{"formula": "Ta2Sm2O7Cl2", "sg": "C2/m", "case": "at 300 K", "xc": "DFT-r2SCAN", "median phonon MFP for thermal transport [nm]": 24, "κ-weighted median phonon speed [km s⁻¹]": 2.6, "median τph (heat carriers) [ps]": 8.9}